Sn₂LiCs [R3̄m, No. 166] by r2SCAN+rVV10 → total moment μ_tot 0.00 μB per formula unit
A15 IrNb₃ by rVV10 → total moment μ_tot 0.00 μB per formula unit
PdCo₂Fe₂ [I4mm, No. 107] by DFT-LDA (remark: another spin order may be lower) → total spin moment 8.65 μB/formula unit
PbSb₂Te₄ [R3̄m, No. 166] by r2SCAN+rVV10 → net moment 0.00 μB/formula unit
Ti₇Pb₁₆GeO₃₂ [Cm, No. 8] by r2SCANh → total magnetic moment 0.00 μB/formula unit
AlScY [P6̄2m, No. 189] by r2SCAN meta-GGA → magnetic moment 1.48 μB per formula unit
Mn3Ge [Pm-3m] by DFT (PBEsol) (remark: other calculations of this phase find no net moment) → net magnetic moment 5.01 μB per formula unit
Ni₇Pd [R3̄m, No. 166] by optPBE-vdW (remark: another spin order may be lower) → total magnetic moment 4.61 μB per formula unit
Ni₆CoMn [P4/mmm, No. 123] by DFT (PBEsol) → net moment per formula unit 8.77 μB
PdCoMn₂ [P4/mmm, No. 123] by DFT-LDA → total magnetic moment 8.64 μB/formula unit
Mg₂Ni₃Pt₃ [Pmmm, No. 47] by mBEEF (remark: another spin order may be lower) → total magnetic moment 2.61 μB/formula unit
layered VLiO₂ [R3̄m, No. 166] by optB86b-vdW (remark: in its own antiferromagnetic order) → total moment μ_tot 0.00 μB per formula unit
Al₆Ni₃Co₂Ru [P2/m, No. 10] by HSE06 hybrid DFT (remark: another spin order may be lower) → total magnetic moment 1.96 μB/formula unit
MoCdTe₂ [Pm, No. 6] by r2SCAN+rVV10 → magnetic moment 0.00 μB per formula unit
SnPb₃ [P4̄m2, No. 115] by r2SCAN+rVV10 → net magnetic moment 0.00 μB per formula unit
In₂MgSr₂N₄ [P2₁/c, No. 14] by r2SCAN meta-GGA → net magnetic moment 0.00 μB/formula unit
Ti7Nb2N9 [R-3m] by r2SCAN meta-GGA → net magnetic moment 0.00 μB per formula unit
La2CoCu3Si4 [P42/nnm] by r2SCAN meta-GGA → total spin moment per formula unit 0.00 μB
Al₃AuFe [P3m1, No. 156] by r2SCAN meta-GGA → total magnetic moment per formula unit 1.41 μB
In₆Pd₆Ca [Immm, No. 71] by r2SCAN meta-GGA → total magnetic moment per formula unit 0.00 Bohr magnetons
Mg2GeO4 [Imma] by r2SCAN meta-GGA → magnetic moment per formula unit 0.00 μB
KCuO [Cmcm] by DFT (PBE) → total magnetic moment 0.00 μB/formula unit
Ti24Ge5N21 [P3m1] by r2SCAN meta-GGA → magnetic moment per formula unit 0.00 μB
AlLiSiS₄ [C2, No. 5] by r2SCANh → magnetic moment 0.00 μB/formula unit